Q: What does DFT-LDA give for ScIrCu (Cmcm, no. 63)?
A: The unit cell volume is 182.3 Å³ and the number of formula units Z is 4.

Q: What does r2SCAN meta-GGA give for Y$_2$TaNbO$_8$ (P2, no. 3)?
A: The unit cell volume is 147.1 Å³ and the number of formula units Z is 1.

Q: What does MACE-MPA-0 (machine-learned potential) give for TiCu4Al3 (I4/mmm)?
A: The unit cell volume (16 atoms) is 217.5 Å³.

Q: What does EAM (force field) give for Ag$_3$Al$_5$ (Cmm2, no. 35)?
A: The unit cell volume is 266.9 Å³ and the number of formula units Z is 2.

Q: What does DFT (PBEsol) give for ScBN$_2$ (Cm, no. 8)?
A: The unit cell volume (32 atoms) is 302.1 Å³.

Q: What does r2SCAN meta-GGA give for Rb$_2$K$_3$AgO$_2$Te (Pmm2, no. 25)?
A: The unit cell volume (9 atoms) is 284.6 Å³.

Q: What does MACE-MPA-0 (machine-learned potential) give for ordered In$_{0.6}$Ga$_{0.4}$Te (C2/m, no. 12)?
A: The unit cell volume is 579.2 Å³ and the number of atoms in the cell is 20.

Task: estimate the r2SCAN meta-GGA result for Sc$_2$V$_{11}$Ni$_3$ (P4/mmm, no. 123).
Answer: unit cell volume 221.3 Å³ and number of formula units Z 1

Q: What does r2SCAN meta-GGA give for CsCu$_4$P$_2$ (Cmmm, no. 65)?
A: The unit cell volume (Z = 2) is 270.8 Å³.

Q: What does optB88-vdW give for BiAlS3 (R3c)?
A: The unit cell volume (hexagonal axes, Z = 6) is 665.5 Å³.

Task: estimate the r2SCAN+U result for KBaFeF6 (P312).
Answer: unit cell volume 162.6 Å³ and number of atoms in the cell 9

Task: estimate the r2SCAN+rVV10 result for Ag$_4$Br$_2$Cl$_2$F (C2/m, no. 12).
Answer: unit cell volume (18 atoms) 387.7 Å³

Task: estimate the r2SCAN meta-GGA result for Ca4N2HCl (R-3m).
Answer: unit cell volume (hexagonal axes, 24 atoms) 421.0 Å³

Task: estimate the MACE-MPA-0 (machine-learned potential) result for ScCo2Zn (Cmcm).
Answer: unit cell volume (Z = 4) 216.0 Å³ and volume per atom 13.50 Å³

Task: estimate the r2SCAN meta-GGA result for Si7O4N2 (P21).
Answer: unit cell volume (26 atoms) 376.5 Å³ and volume per atom 14.48 Å³

Task: estimate the DFT (PBEsol) result for LaRhNiGa$_2$ (P4/nmm, no. 129).
Answer: unit cell volume 175.2 Å³ and number of formula units Z 2

Q: What does SevenNet-l3i5 (machine-learned potential) give for Mn2CuGa (P4/mmm)?
A: The unit cell volume is 53.63 Å³ and the number of formula units Z is 1.

Q: What does BLYP give for PdSe (P4$_2$/mbc, no. 135)?
A: The unit cell volume (Z = 24) is 1054 Å³.

Task: estimate the r2SCAN+U result for NiGeO$_3$ (R$\bar{3}$, no. 148).
Answer: unit cell volume (hexagonal axes, 30 atoms) 288.9 Å³

Task: estimate the PET-OMat-S (machine-learned potential) result for RuWO5 (Amm2).
Answer: unit cell volume 187.4 Å³ and number of atoms in the cell 14

Q: What does rVV10 give for PtAg$_5$ (P$\bar{6}$m2, no. 187)?
A: The unit cell volume (Z = 1) is 106.1 Å³.

Task: estimate the rVV10 result for Mo2VReS8 (Imm2).
Answer: unit cell volume 436.1 Å³ and number of formula units Z 2

Q: What does MACE-MPA-0 (machine-learned potential) give for IrSn$_2$ (Fm$\bar{3}$m, no. 225)?
A: The unit cell volume is 261.8 Å³ and the number of atoms in the cell is 12.

Q: What does r2SCAN+U give for ZnCr2O4 (Fd-3m)?
A: The unit cell volume (Z = 8) is 577.9 Å³.

Task: estimate the r2SCAN meta-GGA result for Rb$_2$NiP$_2$ (Pnma, no. 62).
Answer: unit cell volume (Z = 4) 554.2 Å³

Task: estimate the DFT (PBE) result for Cd4Hg4SSeTe6 (Pmm2, #25).
Answer: unit cell volume 552.1 Å³, number of formula units Z 1 and volume per atom 34.51 Å³

Task: estimate the rSCAN result for Hf$_2$Sb (P4/nmm, no. 129).
Answer: unit cell volume (Z = 2) 130.5 Å³ and volume per atom 21.75 Å³

Task: estimate the DFT (PBEsol) result for TaSbO$_5$ (I4mm, no. 107).
Answer: unit cell volume (14 atoms) 258.5 Å³

Q: What does RPBE give for TaVN$_2$ (Pmm2, no. 25)?
A: The unit cell volume is 40.18 Å³, the number of formula units Z is 1 and the volume per atom is 10.05 Å³.

Q: What does DFT (PBEsol) give for Ag$_7$Pb$_3$ (C2/m, no. 12)?
A: The unit cell volume (Z = 2) is 399.8 Å³.

Q: What does r2SCAN meta-GGA give for La$_2$CuIn$_8$ (P4/mmm, no. 123)?
A: The unit cell volume (11 atoms) is 279.8 Å³.

Q: What does DFT (PBEsol) give for Nb2Os (P-3m1)?
A: The unit cell volume is 96.89 Å³ and the number of atoms in the cell is 6.